Simulation summary

| Crystal | Symmetry | Case | Functional | Result |
|---|---|---|---|---|
| AlNb4Te4Se4 | F-43m | - | r²SCAN+rVV10 shifted to the HSE06 gap | static refractive index n(0) 3.56; high-frequency dielectric constant 12.7; n at 589 nm 3.14; threshold energy for direct absorption of 1 per micrometer 1.09 eV; calculated absorption edge offset above Eg 0.19 eV; threshold energy for direct absorption of 10 per micrometer 1.18 eV |
| Cd6S2SeTe3 | P3m1, No. 156 | -2.4% biaxial strain in (10-10), no Poisson relaxation | HSE | calculated direct gap Eg,dir 0.900 eV; strain energy Es 13.57 meV atom⁻¹; mean in-plane normal stress in the tension-positive convention -2.808 GPa |
| Sr2Rh4SnGe3 | P-4m2, No. 115 | - | r²SCAN | C11 155 GPa; C12 92.1 GPa; C13 94.4 GPa; C33 147 GPa; C44 46.3 GPa; C66 50.4 GPa |
| Hf4GeC2Bi | P-6m2 | - | r²SCAN | intraband plasma frequency 5.45 eV; Fermi velocity vF (rms) 6.98 ×10⁵ m/s; resistivity–mean free path product (ρλ) 12.0 ×10⁻¹⁶ Ω m²; smallest principal plasma frequency 2.64 eV; plasma frequency along the direction where it is highest 6.41 eV; electrical resistivity times electron mean free path (ρ·λ) for transport along the best axis 8.75 ×10⁻¹⁶ Ω m² |
| Rb2S3 | Cmc21 | (010) surface, ending in Rb over Rb and 2 S | r²SCAN+rVV10 | specific surface energy 0.37 J/m^2 |
| La2RhIrP2O2 | P-4m2, No. 115 | - | r²SCAN | bare intraband plasma frequency ħω_p 3.28 eV; minimum unscreened plasma energy over polarizations 0.24 eV; lowest-energy plasmon 15.49 eV; solar absorptance of an opaque sample 63 %; visible light transmittance of a 10 nm film 45 %; width of the photon-energy range with hyperbolic dispersion 0.57 eV |
| WO3(001) with an Ag(111) overlayer | - | - | r²SCAN+rVV10 with HSE06 band edges | electron injection barrier 0.34 eV |
| Ba5Nb2O10 | Cmc21, No. 36 | - | r²SCAN | mean ε∞ 4.06 |
| Ta7Nb5 | Cmmm | - | r²SCAN | ε1 at 633 nm -3.0; imaginary part of the dielectric constant at a wavelength of 633 nm 9.7 |
| ordered Mg0.75Cd0.25At2 | I-42m, No. 121 | - | rVV10 | atomic volume 43.5 Å³/atom |
| C8H12FeK2N12 | R-3, No. 148 | - | r²SCAN+rVV10 | elastic shear modulus 6.8 GPa; elastic modulus 18.5 GPa; transverse contraction ratio 0.35; density ρ 1.65 g/cc; K 20.2 GPa; universal anisotropy index A^U 0.76 |
| Sr3As4O12Br2 | R-3, No. 148 | - | r²SCAN+rVV10 | ΔEf -2.04 eV atom⁻¹ |